DFT results

| Formula | Symmetry | Case | Functional | Remark | Result |
|---|---|---|---|---|---|
| I4/mcm Co2B(110) on I4/mcm TiSb2(101) | - | - | r²SCAN+rVV10 | - | work of separation 3.26 J/m²; shortest distance across 2.33 Å; contact potential 0.39 eV |
| AlAsInP | Pmm2 | - | r2SCAN meta-GGA | - | lattice constant a 4.071 Å; lattice constant b 4.098 Å; lattice constant c 5.792 Å; density 4.257 g/cm³; mean distance to the nearest neighbour 2.455 Å; shortest distance from In to its first shell of neighbours 2.553 Å |
| Ca<sub>3</sub>Ir<sub>2</sub>Si<sub>4</sub> | C2/m | - | r2SCAN meta-GGA | - | states at the Fermi level per eV per atom of its element (Ca 3d) 0.39; states at the Fermi level per eV per atom of its element (Ir 5d) 0.42; states at the Fermi level per eV per atom of its element (Si 3p) 0.36 |
| CuMgNi<sub>2</sub> | I4/mmm | - | r2SCAN meta-GGA | - | electrons per atom (filled shells, Ni 3d) 9.0; band centre from the Fermi level (filled shells, Ni 3d) -1.36 eV; electrons per atom (filled shells, Cu 3d) 9.8; band centre from the Fermi level (filled shells, Cu 3d) -2.91 eV |
| InSn<sub>4</sub>Te<sub>5</sub> | R-3m | - | r²SCAN+rVV10 | - | energy of formation -0.3 eV/atom |
| Mg<sub>4</sub>Sc<sub>5</sub>Ti | P4/mmm | - | r2SCAN meta-GGA | - | reflectance (450 nm) 53 %; reflectance (550 nm) 54 %; reflectance (633 nm) 58 %; reflectance (650 nm) 58 % |
| Ir<sub>3</sub>PdSb<sub>4</sub>Sr<sub>2</sub> | P-4m2 | - | r2SCAN meta-GGA | - | volume 22 Å³/atom |
| Cd2Ge2AsP3 | C2 | (210) surface | r2SCAN meta-GGA | - | surface energy 0.7 J/m2 |
| C<sub>12</sub>H<sub>10</sub>N<sub>4</sub>O<sub>6</sub> | C2/c | - | r²SCAN+rVV10 | - | electrons per atom (filled shells, N 2p) 2.1; band centre from the valence band top (filled shells, N 2p) -7.52 eV |
| B<sub>6</sub>Mg<sub>4</sub>O<sub>12</sub>S | I-43m | - | r2SCAN meta-GGA | - | calculated band gap 6.4 eV |
| IrK<sub>3</sub>LiO<sub>4</sub> | C2/c | - | r2SCAN meta-GGA | - | electron mass (along b) 38 m_e |
| BaAu2ZnSn | I-4m2 | - | r2SCAN meta-GGA | - | bulk modulus 66 GPa |
| B<sub>6</sub>O<sub>18</sub>RhSr<sub>6</sub>Y | R-3 | V<sub>O</sub> center, 18f (0.01, 0.26, 0.19) | r²SCAN with HSE06 band edges | further charges may be stable | unpaired electrons (charge +2) 0.00; unpaired electrons (charge +1) 1; unpaired electrons (charge 0) 0.00 |
| NdOSbZn | P4/nmm | holes | r²SCAN+SOC | The undoped crystal's own electrons and holes change the coefficient by 10 μV/K or more up to 10¹⁸ per cm³ at 300 K, up to 10¹⁹ at 600 K and up to 10²⁰ at 900 K, and the second set's often at heavier doping and lower temperature too. Those values, of which some even have their sign reversed, hang on the gap, and on giving electrons and holes the same relaxation time. r2SCAN usually makes a gap too narrow. In the DFT code and without spin-orbit coupling, HSE06 gives these bands a gap of 0.83 eV | Seebeck coefficient at 900 K (doping 1e+18 per cm³) -36 μV/K; Seebeck coefficient at 900 K (doping 1e+19 per cm³) 76 μV/K; Seebeck coefficient at 900 K (doping 1e+20 per cm³) 247 μV/K; Seebeck coefficient at 900 K (doping 1e+21 per cm³) 107 μV/K |
| InGaTe2 | R3m | - | r2SCAN meta-GGA | - | bulk modulus 16 GPa |
| Ba<sub>4</sub>N<sub>4</sub>Zr | P-1 | - | r2SCAN meta-GGA | - | isochoric specific heat at 298 K 0.286 J/(g K) |